## Ru4YGe2(110) surface (P4_2/mnm, tetragonal)
r2SCAN meta-GGA results
adsorption energy of N by r2SCAN: -0.69 eV